DFT results

We ran r²SCAN on copper iridium sulfide (CuIr₅S₈) (space group #216) and found that its Fermi-level DOS projected onto Cu 3d orbitals (per eV per Cu atom) is 0.24, its Fermi-level DOS projected onto Ir 5d orbitals (per eV per Ir atom) is 0.49 and its Fermi-level DOS projected onto S 3p orbitals (per eV per S atom) is 0.32. We ran r²SCAN on magnesium rhodium aluminum germanide (Mg₂RhAl₄Ge₂) (space group #139) and found that its Fermi-level DOS projected onto Rh 4d orbitals (per eV per Rh atom) is 0.064, its Fermi-level DOS projected onto Al 3p orbitals (per eV per Al atom) is 0.14, its Fermi-level DOS projected onto Ge 4s orbitals (per eV per Ge atom) is 0.016 and its Fermi-level DOS projected onto Ge 4p orbitals (per eV per Ge atom) is 0.14. We ran r²SCAN on Sc₂CoAu intermetallic (space group #123) and found that its Fermi-level DOS projected onto Sc 3d orbitals (per eV per Sc atom) is 0.41, its Fermi-level DOS projected onto Co 3d orbitals (per eV per Co atom) is 0.17 and its Fermi-level DOS projected onto Au 5d orbitals (per eV per Au atom) is 0.059. We ran r²SCAN on TaVAl intermetallic (space group #74) and found that its Fermi-level DOS projected onto Ta 5d orbitals (per eV per Ta atom) is 0.78, its Fermi-level DOS projected onto V 3d orbitals (per eV per V atom) is 0.83 and its Fermi-level DOS projected onto Al 3p orbitals (per eV per Al atom) is 0.14. When Ca3 O14 Sb3 Y2 (space group #12) is calculated with r²SCAN, the Fermi-level DOS projected onto Ca 3d orbitals (per eV per Ca atom) is 0.020, the Fermi-level DOS projected onto Y 4d orbitals (per eV per Y atom) is 0.023, the Fermi-level DOS projected onto Sb 5s orbitals (per eV per Sb atom) is 0.001, the Fermi-level DOS projected onto Sb 5p orbitals (per eV per Sb atom) is 0.003 and the Fermi-level DOS projected onto O 2p orbitals (per eV per O atom) is 0.33. We ran r²SCAN on La₆Co₁₃Sn intermetallic (space group #140) and found that its Fermi-level DOS projected onto La 5d orbitals (per eV per La atom) is 0.47, its Fermi-level DOS projected onto La 4f orbitals (per eV per La atom) is 0.052, its Fermi-level DOS projected onto Co 3d orbitals (per eV per Co atom) is 0.58, its Fermi-level DOS projected onto Sn 5s orbitals (per eV per Sn atom) is 0.013 and its Fermi-level DOS projected onto Sn 5p orbitals (per eV per Sn atom) is 0.19. When RhPd₅Au₆ intermetallic (space group #71) is calculated with r²SCAN, the Fermi-level DOS projected onto Rh 4d orbitals (per eV per Rh atom) is 2.60, the Fermi-level DOS projected onto Pd 4d orbitals (per eV per Pd atom) is 0.72 and the Fermi-level DOS projected onto Au 5d orbitals (per eV per Au atom) is 0.23. When Zr₆CoBi₂ intermetallic (space group #189) is calculated with r²SCAN, the Fermi-level DOS projected onto Zr 4d orbitals (per eV per Zr atom) is 0.75, the Fermi-level DOS projected onto Co 3d orbitals (per eV per Co atom) is 0.75, the Fermi-level DOS projected onto Bi 6s orbitals (per eV per Bi atom) is 0.004 and the Fermi-level DOS projected onto Bi 6p orbitals (per eV per Bi atom) is 0.051. When CaY₂Sn₂ intermetallic (space group #127) is calculated with r²SCAN, the Fermi-level DOS projected onto Y 4d orbitals (per eV per Y atom) is 0.57, the Fermi-level DOS projected onto Ca 3d orbitals (per eV per Ca atom) is 0.25, the Fermi-level DOS projected onto Sn 5s orbitals (per eV per Sn atom) is 0.009 and the Fermi-level DOS projected onto Sn 5p orbitals (per eV per Sn atom) is 0.17. We ran r²SCAN on TiIr3Zn2 (space group Cmmm) and found that its Fermi-level DOS projected onto Ti 3d orbitals (per eV per Ti atom) is 0.15, its Fermi-level DOS projected onto Ir 5d orbitals (per eV per Ir atom) is 0.22 and its Fermi-level DOS projected onto Zn 3d orbitals (per eV per Zn atom) is 0.012. When Al2 Ir2 Mn1 Ti2 Zn1 (space group #115) is calculated with r²SCAN, the Fermi-level DOS projected onto Ti 3d orbitals (per eV per Ti atom) is 0.37, the Fermi-level DOS projected onto Mn 3d orbitals (per eV per Mn atom) is 0.78, the Fermi-level DOS projected onto Ir 5d orbitals (per eV per Ir atom) is 0.19, the Fermi-level DOS projected onto Zn 3d orbitals (per eV per Zn atom) is 0.018 and the Fermi-level DOS projected onto Al 3p orbitals (per eV per Al atom) is 0.13. When Ga1 N2 P1 V4 (space group #187) is calculated with r²SCAN, the Fermi-level DOS projected onto V 3d orbitals (per eV per V atom) is 1.10, the Fermi-level DOS projected onto Ga 4s orbitals (per eV per Ga atom) is 0.040, the Fermi-level DOS projected onto Ga 4p orbitals (per eV per Ga atom) is 0.12, the Fermi-level DOS projected onto P 3p orbitals (per eV per P atom) is 0.079 and the Fermi-level DOS projected onto N 2p orbitals (per eV per N atom) is 0.077. We ran r²SCAN on Fe₂CoPd₃ intermetallic (space group #65) and found that its Fermi-level DOS projected onto Fe 3d orbitals (per eV per Fe atom) is 0.82, its Fermi-level DOS projected onto Co 3d orbitals (per eV per Co atom) is 0.70 and its Fermi-level DOS projected onto Pd 4d orbitals (per eV per Pd atom) is 0.23. When PdAuZn₆ intermetallic (space group #12) is calculated with r²SCAN, the Fermi-level DOS projected onto Pd 4d orbitals (per eV per Pd atom) is 0.13, the Fermi-level DOS projected onto Au 5d orbitals (per eV per Au atom) is 0.046 and the Fermi-level DOS projected onto Zn 3d orbitals (per eV per Zn atom) is 0.005. We ran r²SCAN on ZrNiAl₄ intermetallic (space group #63) and found that its Fermi-level DOS projected onto Zr 4d orbitals (per eV per Zr atom) is 0.79, its Fermi-level DOS projected onto Ni 3d orbitals (per eV per Ni atom) is 0.25 and its Fermi-level DOS projected onto Al 3p orbitals (per eV per Al atom) is 0.13. We ran r²SCAN+rVV10 on thallium copper protactinium telluride (TlCuPaTe₄) (space group #11) and found that its Fermi-level DOS projected onto Tl 6s orbitals (per eV per Tl atom) is 0.001, its Fermi-level DOS projected onto Tl 6p orbitals (per eV per Tl atom) is 0.013, its Fermi-level DOS projected onto Cu 3d orbitals (per eV per Cu atom) is 0.036, its Fermi-level DOS projected onto Pa 6d orbitals (per eV per Pa atom) is 0.048, its Fermi-level DOS projected onto Pa 5f orbitals (per eV per Pa atom) is 0.84 and its Fermi-level DOS projected onto Te 5s orbitals (per eV per Te atom) is 0.004.